Calculated properties

formula & symmetry & system & functional & remark & result & measured \\
\hline
As$_{3}$BiSe$_{6}$ & P2$_{1}$/m & (010) facet, 3.8 Å thick film & DFT-r2SCAN & - & surface IP 5.56 eV & - \\
Ag$_{3}$S$_{6}$ScY$_{2}$ & C2/m & - & r²SCAN + spin-orbit coupling & - & spin splitting ΔE$_{VB}$ 0.00 meV; spin-splitting parameter α of the valence band 0.00 eV Å; CB spin splitting 0.00 meV; conduction-band spin-splitting constant α 0.00 eV Å & - \\
In$_{5}$Sn$_{4}$Sr$_{2}$ & C2/m & - & DFT-r2SCAN & - & density of states at the Fermi energy including spin-orbit interaction 0.38 per eV per atom & - \\
Pt$_{2}$Se$_{8}$SnZr & P1 & (001) biaxial strain, ε = -1% & GW (G₀W₀@r²SCAN) & - & theoretical band gap 1.10 eV & - \\
FeCoGe₂O₆ & No. 15 & T = 300 K & r²SCAN+U & - & median mean free path of heat-carrying phonons 51 nm; median group speed of heat-conducting phonon modes 3.2 km s⁻¹; median lifetime of the phonons responsible for heat conduction 13 ps & - \\
Ba$_{5}$F$_{24}$In$_{4}$Yb & P4/m & - & DFT-HSE06 & - & theoretical direct band gap 0.43 eV & - \\
GeHg$_{2}$Te$_{4}$ & I$\bar{4}$ & temperature: 300 & derived from AMSET without the carriers' screening of phonons (r²SCAN's bands fitted to HSE06's, with spin-orbit coupling), and from the phonons' Boltzmann equation (r²SCAN+rVV10) & - & dimensionless figure of merit at 600 K, optimized over hole concentration, with the phonon thermal conductivity scaled from 300 K 0.78 & - \\
GeKMg$_{3}$P$_{4}$Rb & P2 & uniaxial strain ε = +2.4% along [001] & DFT-r2SCAN & without LO-TO splitting & highest-frequency Γ mode without LO–TO splitting 381 cm^-1 & - \\
Hg$_{7}$K$_{2}$ & P$\bar{3}$m1 & - & DFT-r2SCAN & - & interband ε$_{2}$ at 0.5 eV 49; interband ε$_{2}$ at 0.75 eV 25; interband ε$_{2}$ at 1 eV 17; interband ε$_{2}$ at 1.25 eV 18; interband ε$_{2}$ at 1.5 eV 11; interband ε$_{2}$ at 2 eV 12 & - \\
KPbRbZn & Amm2 & - & DFT-r2SCAN & - & theoretical direct band gap 0.65 eV; theoretical energy gap including spin-orbit interaction 0.48 eV & - \\
F$_{6}$NiPt & P312 & - & DFT-r2SCAN & - & magnetization M 0.25 μB per atom & F6NiPt (LiSbF6 type, R-3): saturation moment per atom 0.136 μB (4.2 K, magnetization vs 1/H) \\
Au$_{3}$Cu$_{2}$Zn$_{2}$ & C2/m & - & DFT-r2SCAN & - & intensity reflection coefficient at 450 nm 60 %; intensity reflection coefficient at 550 nm 73 %; intensity reflection coefficient at 633 nm 81 %; intensity reflection coefficient at 650 nm 81 % & - \\
α-Al2O3 & R-3c & Hf on Al's site next to La on Al's site & DFT-HSE06 & some electrons of Hf_Al–La_Al(-2) may be the host's own; the host may rearrange around Hf_Al–La_Al(-2); shallow levels aren't counted & lower limit of the stable charge-state range -2 e & - \\
CuLaSTe & P2$_{1}$/c & Mg dopant on a Cu site (Mg$_{\mathrm{Cu}}$) & r²SCAN with HSE06 band edges & - & trap level E$_{t}$ − E$_{v}$ (0/+) 1.05 eV; trap depth E$_{c}$ − E$_{t}$ (0/+) 0.01 eV & - \\
AgInSc$_{2}$ & P4/mmm & - & DFT-PBEsol & doubtful & mean carrier speed at the Fermi energy 2.429 10⁵ m/s & - \\
CaPd$_{4}$Zn$_{2}$ & Fmmm & - & DFT-r2SCAN & - & plasma frequency 4.77 eV; root-mean-square Fermi velocity 7.33 ×10⁵ m/s; ρ·λ 16.3 ×10⁻¹⁶ Ω m²; smallest principal plasma frequency 4.04 eV; Drude plasma energy (maximum over directions) 5.72 eV; ρλ along the most favorable axis 12.4 ×10⁻¹⁶ Ω m² & - \\
ordered RbHg$_{1.5}$Zn$_{0.5}$F$_{6}$ & R$\bar{3}$m & - & DFT-r2SCAN & - & formation energy per atom -1.92 eV per atom & - \\
magnesium oxide & - & diffusion of Mg-site Ga via Mg vacancies, -1 charge state & DFT-r2SCAN & this method missed its lab check & three-dimensional diffusion barrier 2.05 eV & - \\
AlAs$_{2}$In$_{5}$P$_{4}$ & P3m1 & - & DFT-PBEsol & without LO-TO splitting & highest-frequency Γ mode without LO–TO splitting 446 cm^-1 & - \\
Cu$_{5}$Er$_{4}$P$_{7}$ & I$\bar{4}$2m & (101) facet & DFT-r2SCAN & - & work function 4.22 eV & - \\
α-AgSbS2 & C2/c & Sb vacancy & DFT-HSE06 & - & trap level E$_{t}$ − E$_{v}$ (3−/−) 1.33 eV; trap depth E$_{c}$ − E$_{t}$ (3−/−) 0.79 eV & - \\
Sr3Rh2Pd2As4 & P-3m1 & - & DFT-r2SCAN & - & electric field gradient V$_{zz}$ at Rh 1.44 ×10²¹ V/m²; quadrupole asymmetry parameter for rhodium 0.00 & - \\
Co2NiAl & P4/mmm & -1% uniaxial strain along [110] & mBEEF & - & near-Fermi-level density of states (DOS, window half-width ≈ 0.2 eV) 0.470 states/eV per atom; mean carrier speed at the Fermi energy 3.069 10⁵ m/s; spin polarization near the Fermi level -54.04 %; largest local spin magnetic moment μ$_{spin}$ 1.597 μB; strain energy per atom 1.324 meV atom⁻¹; axial stress under uniaxial loading (tensile positive) -3.851 GPa & - \\
tetragonal molybdenum disilicide (001) on tetragonal molybdenum dioxide (001) & - & - & r²SCAN+rVV10 & - & work per unit area to separate the interface into two free surfaces 2.74 J m-2; minimum atom–atom distance between film and substrate 1.68 Å; contact potential difference V$_{CPD}$ 0.19 eV & - \\